DFT results

When Fm-3m BaF2(110) on Pm-3m LaAlO3(110), fit 2 is calculated with r²SCAN+rVV10 with HSE06 band edges, the band offset VBM(film) − VBM(substrate) is -2.75 eV and the band offset CBM(film) − CBM(substrate) is 1.21 eV.